Calculated properties

With r2SCAN meta-GGA, we obtain for CaY₂Ag₃In₃ (Amm2) a modulus of rigidity (G) of 24.9 GPa, a Young's modulus E of 66.5 GPa, a ν of 0.33, a density ρ of 6.99 g/cc, a bulk modulus of 64.7 GPa and an A_U of 6.5.
With r2SCAN+rVV10, we obtain for cubic LaS(100) on top of L12 NbIr₃(100) an ideal work of separation of 2.87 J/m2, a shortest distance across the interface of 2.52 angstrom and a V_CPD of -3.02 eV.
With r2SCAN+U, we obtain for MnFe3O5 (Cmcm) (at 300 K) a frequency at which the normalised accumulated lattice thermal conductivity reaches 50% of 82 cm⁻¹ and a frequency at which the normalised accumulated lattice thermal conductivity reaches 90% of 259 cm⁻¹.
Calculations on Fe₂CrAl (P4mm) with r2SCAN meta-GGA yield a small-sphere absorption in water over the 400–700 nm range of 14 μm²/μm³ and a small-sphere absorption in water over the 700–1350 nm range of 3.9 μm²/μm³.
With DFT (PBEsol), we obtain for CsZnAgS₂ (Cmme) an E_form of -0.79 eV atom⁻¹.
Calculations on RuCoCu₂Al₆ (P3m1) with r2SCAN meta-GGA yield an average volume per atom of 14.5 Å³/atom.
Calculations on Ta₂NbAl (P4/mmm) with r2SCAN meta-GGA yield an avg. Bader vol. (Ta) of 19.3 Å^3, an avg. Bader vol. (Nb) of 16.7 Å^3 and an avg. Bader vol. (Al) of 14.3 Å^3.
With r2SCAN+rVV10, we obtain for hexagonal Zn(0001) on top of hexagonal Si₃N₄(0001) a shortest distance across the interface of 2.11 angstrom and an interface dipole (ID) of -0.41 eV.